When Ra2Fe2O5 (P4/mmm) is calculated with r2SCAN+U, the energy above hull is 45 meV/atom, the density is 7.87 g/cm³ and the formation energy with spin-orbit coupling is -2.199 eV/atom.
When AmB2O4Cl (P-1) is calculated with r²SCAN, the mean Bader charge (Am) is 2.21 e, the mean Bader charge (B) is 2.43 e, the mean Bader charge (O) is -1.58 e and the mean Bader charge (Cl) is -0.73 e.
When a cubic NdSe(100)/orthorhombic Ag$_3$PS$_4$(100) junction is calculated with r2SCAN+rVV10 (remark: this method failed a lab check: work of separation), the work of separation is 1.39 J/m².
We ran HSE06 on BaZnSe$_2$ (P4$_2$/m) and found that its calculated least direct gap is 3.02 eV and its calculated band gap with spin-orbit coupling is 2.85 eV.
We ran GGA-PBEsol on Au$_2$GeSb (R$\bar{3}$m) and found that its resistivity times mean free path, ρλ (in the basal plane) is 7.520 10⁻¹⁶ Ω m² and its resistivity times mean free path, ρλ (along c) is 8.469 10⁻¹⁶ Ω m².
When a substitutional Sn impurity at the Co site in C15 NbCo$_2$ (Fd$\bar{3}$m) (substitution level 1/16) is calculated with HSE06, the substitution energy is -0.78 eV.
When orthorhombic ZrO2 (100) on top of cubic Cs2PtCl6 (100) is calculated with r2SCAN+rVV10, the work of separation is 0.249 J/m², the shortest distance across is 3.08 Å and the interface dipole is 1.37 eV.
We ran r²SCAN on CaP$_4$ (P2$_1$/c) and found that its static dielectric constant is 11.0.
We ran r²SCAN on Mo$_4$BeB$_3$ (Pmm2) and found that its unscreened plasma energy of free electrons is 5.70 eV, its least unscreened plasma energy over polarisations is 5.10 eV, its plasmonic quality −ε1/ε2 at 633 nm is 0.12, its sunlight absorbed by an opaque piece is 39 %, its daylight through a 10 nm film is 26 % and its width of hyperbolic range is 0.00 eV.
When Rh$_2$AgB (R3m) is calculated with r²SCAN, the electrons per atom (filled shells, Rh 4d) is 8.3, the band centre from the Fermi level (filled shells, Rh 4d) is -2.67 eV, the electrons per atom (filled shells, Ag 4d) is 9.8, the band centre from the Fermi level (filled shells, Ag 4d) is -4.32 eV, the electrons per atom (filled shells, B 2p) is 2.2 and the band centre from the Fermi level (filled shells, B 2p) is -4.90 eV.
We ran r²SCAN on ScHfBi (I4/mmm) and found that its reflectance (450 nm) is 43 %, its reflectance (550 nm) is 36 %, its reflectance (633 nm) is 46 % and its reflectance (650 nm) is 47 %.
We ran r2SCAN+rVV10 on a cubic ErSb(100)/cubic RbH(100) junction and found that its shortest distance across is 2.62 Å and its interface dipole is 3.61 eV.
When C$_{14}$H$_{12}$O$_6$S$_3$ (C2/c) is calculated with HSE06, the calculated least direct gap is 2.47 eV and the calculated band gap with spin-orbit coupling is 2.47 eV.
We ran r²SCAN on Ag$_2$Sc$_2$ZrS$_6$ (P$\bar{3}$1m) and found that its electron mass (in the ab plane) is 0.57 m_e and its electron mass (along c) is 0.86 m_e.
We ran r2SCAN+rVV10 on Na4Cr3UO14 (P-1) and found that its formation energy is -2.26 eV per atom.
We ran r2SCAN+rVV10 on KAuBr$_2$ (R$\bar{3}$m) and found that its calculated least direct gap with spin-orbit coupling is 3.48 eV.
We ran SOGGA on ScTi$_3$Co$_2$Ni$_6$ (Cm) and found that its calculated band gap is 0.00 eV.
When a substitutional Al impurity at the Sn site in Li$_2$CdSnS$_4$ (Pmn2$_1$) is calculated with r2SCAN with HSE06 band edges, the unpaired electrons (charge +1) is 0.00, the unpaired electrons (charge 0) is 1 and the unpaired electrons (charge -1) is 0.00.
When the (201) facet of BaPd$_2$Se$_4$ (P2$_1$/m) (3 Se termination above BaPdSe) is calculated with r2SCAN+rVV10, the outer atoms move out from slab middle (Se) is 0.31 Å.
We ran r2SCAN+rVV10 on Gd(NO$_3$)(OH)$_2$ (P2$_1$) and found that its bulk modulus is 59 GPa.
When a monoclinic MoO$_2$(010)/trigonal CaMg$_2$Bi$_2$(0001) junction is calculated with r2SCAN+rVV10, the shortest distance across is 1.97 Å.
When Zr$_4$NbRh$_3$ (P4/mmm) is calculated with r²SCAN, the width of hyperbolic range is 0.00 eV and the mean interband ε2 from 800 to 2500 nm is 50.
We ran r2SCAN+U+rVV10 on O3-nickel dioxide and found that its shear modulus is 52.6 GPa, its Young's modulus is 131 GPa, its Poisson ratio is 0.25, its density is 5.17 g/cm³, its hydrostatic bulk modulus is 48.3 GPa and its universal anisotropy index is 14.
When the (001) facet of Ti$_2$Cu$_3$ (I4/mmm) (Cu termination above Ti) is calculated with r²SCAN, the work function is 4.25 eV.